First-principles data

Crystal & Symmetry & Functional & Sb 5s electron count per atom (filled states) & Antimony 5s band centre (filled states only, valence band top at zero) [eV] & Sb 5p electron count per atom (filled states) & Antimony 5p band centre (filled states only, valence band top at zero) [eV] & P 3p electron count per atom (filled states) & Phosphorus 3p band centre (filled states only, valence band top at zero) [eV] \\
\hline
SbPO$_{2}$F$_{6}$ & P$\bar{1}$ & r2SCAN+rVV10 & 0.6 & -7.50 & 0.9 & -4.17 & 1.0 & -5.21 \\